Task: estimate the r²SCAN result for ZrWRe2N6 (space group Cmcm).
Answer: ΔHf -0.76 eV per atom